When AgGaS2 (I-42d) is measured, the bulk modulus is 66.8 GPa. Within r2SCAN meta-GGA, silver gallium sulfide (AgGaS2) (Pna21, orthorhombic) is found to have a bulk modulus of 67 GPa. La3Ag2NiGa2Sn (Ima2, orthorhombic) was studied in MACE-MPA-0 (machine-learned potential), where its bulk modulus equals 60 GPa. Within r2SCAN meta-GGA, ScHf2NiCu2Al3 (Amm2, orthorhombic) is found to have a bulk modulus of 133 GPa. Within r2SCAN meta-GGA, Sr8Ga7 (P213, cubic) is found to have a bulk modulus of 31 GPa.